crystal  symmetry  theory  result
intermetallic FeNi  #194  r2SCAN  worst-axis ρ$_{0λ}$ 7.54 ×10⁻¹⁶ Ω m²; degree of transport spin polarisation 50 %
LaCu2Sb2O4S2  I4/mmm  r2SCAN+rVV10  worst-axis ρ$_{0λ}$ 382 ×10⁻¹⁶ Ω m²